Compound, Space group, System, Method, Remark, Surface energy per unit area [J/m2]
Er₁₁Ir₄Tl₉(010) surface, Cmmm, -, r²SCAN, -, 1.08
KTlGa2Te3, P2/m, (021) surface, r2SCAN+rVV10, -, 0.35
Ta₅W(101) surface, P4/mmm, 12.4-Å-thick slab, r2SCAN+SOC, doubtful: it includes the strain energy of another functional's geometry, 3.05
CaAg3In, I4mm, "(100) surface, 4.1 Å film", rev-vdW-DF2, doubtful: it includes the strain energy of another functional's geometry, 0.80
WRe(001) surface, P4/nmm, -, GGA-PBEsol, -, 3.30
α-RuP4, P21/c, "(010) surface, 4.7 Å film", PET-MAD-S 1.6 (machine-learned potential), -, 1.53
CsHSe, P21/m, "(100) surface, 9.5 Å film", r²SCAN, -, 0.16
Ti₂Mn₃Si(21-30) surface, P6₃/mmc, -, r²SCAN, -, 2.16